DFT results

At the SevenNet-l3i5 (machine-learned potential) level, the neutral C interstitial in Y₄Zn₃Al (space group No. 47) (32-atom cell, from the pure elements) shows a ΔE_f of -0.58 eV.
According to HSE06, a neutral vacancy on the W sublattice (site 1 of 2) in ordered W₀.₇₅Mo₀.₂₅Si₂ (space group No. 123) (48-atom cell, from the pure elements) (remark: doubtful: it includes the strain energy of another functional's geometry) has a ΔE_f of 4.12 eV.
According to PET-OMat-S (machine-learned potential), a neutral S-on-Pb antisite defect (site 3 of 3) in PbCdS₂ (space group No. 1) (24-atom cell, from the pure elements) has a ΔE_f of 1.78 eV.
According to r2SCAN, a neutral vacancy on the N sublattice in NiWN₂ (space group No. 194) (N-rich) has a ΔE_f of 2.08 eV.
According to r2SCAN, a neutral vacancy on the Se sublattice (site 3 of 4) in ordered Cd₀.₅Zn₀.₅S₀.₅Se₀.₅ (space group No. 160) (48-atom cell, from the pure elements) has a ΔE_f of 2.26 eV.
At the PET-OMat-S (machine-learned potential) level, the neutral N interstitial in VWRh₆ (space group No. 187) (24-atom cell, from the pure elements) shows a ΔE_f of 1.13 eV.
According to r2SCAN, a neutral Sb vacancy in PbSb2O6-type SrSb2O6 (space group P-31m) (Sb-rich) has a ΔE_f of 11.58 eV.
According to MACE-MPA-0 (machine-learned potential), a neutral Te-on-Cd antisite defect (next to 2 Se and 2 Te) in ordered Cd₀.₅Hg₀.₅Se₀.₂₅Te₀.₇₅ (space group No. 38) (32-atom cell, from the pure elements) has a ΔE_f of 1.80 eV.
According to r2SCAN, a neutral In vacancy in AgIn2 (space group Fm-3m) (24-atom cell, In-rich) (remark: doubtful) has a ΔE_f of 1.06 eV.
According to r2SCAN, a neutral vacancy on the S sublattice (next to 2 Cd and 2 Pb) in PbCd₅S₃Se₃ (space group No. 8) (36-atom cell, from the pure elements) has a ΔE_f of 2.09 eV.
According to PBEsol, a neutral vacancy on the O sublattice (site 3 of 4) in Lu₂Si₂O₇ (space group No. 92) (44-atom cell, from the pure elements) has a ΔE_f of 5.69 eV.
According to r2SCAN, a neutral vacancy on the S sublattice in Sr₂CuInO₃S (space group No. 129) (S-rich) (remark: Another defect let the crystal relax to a form that is 3 meV per atom lower, so the crystal is unstable at 0 K, and these numbers are for the undistorted form) has a ΔE_f of 3.21 eV.